First-principles data

[r²SCAN] TbNi₂Ge₂ (I4/mmm): mean phonon frequency (Tb) = 98 cm-1, mean phonon frequency (Ni) = 171 cm-1, mean phonon frequency (Ge) = 185 cm-1